Calculated properties

compound	space group	theory	volume [Å³ per atom]
CeYBr6	C2/m, no. 12	r2SCAN+rVV10	35